First-principles data

Q: What does r2SCAN meta-GGA give for Sc3PtGa5 [P-62m]?
A: The volume is 17.4 Å³/atom.

Q: What does HSE06 hybrid DFT give for cubic Ca3Cr2Ti3O12 [Ia-3d]?
A: The calculated least direct gap is 4.52 eV.

Q: What does r²SCAN+rVV10 give for C3H6N7NaO2 [C2/c]?
A: The electron density of states mass is 7.8 m_e, the effective density of conduction states at 300 K is 5.4e+20 per cm³, the distance to the next conduction band is 0.00 eV, the hole mass is 4.6 m_e, the hole density of states mass is 8.2 m_e and the effective density of valence states at 300 K is 5.9e+20 per cm³.

Q: What does HSE06 hybrid DFT give for orthorhombic CeYbS3 [Cmcm]?
A: The sizes of the largest moments within atomic spheres (Ce) is 0.97 μB and the sizes of the largest moments within atomic spheres (Yb) is 0.97 μB.

Q: What does r²SCAN+rVV10 give for monoclinic TiSe2S (0 0 1) [P21/m]?
A: The surface energy is 0.19 J/m2.

Task: estimate the SevenNet-l3i5 (machine-learned potential) result for Hf5FeZn4 [P4/mmm] (remark: doubtful: it relaxed to a cell whose proportions differ from the given one's by over 8%).
Answer: volume 17.6 Å³/atom

Q: What does r²SCAN + spin-orbit coupling give for tetragonal Ti5CoAs2 [I4/mcm]?
A: The orbital moments (spins along a, Co) is 0.026 μB.

Q: What does HSE06 hybrid DFT give for CsLiCdSe2 [P2/c]?
A: The calculated band gap is 2.86 eV.